Simulation summary

LaGe2 (P-3m1) by PBE -> net magnetic moment 0.00 μB per formula unit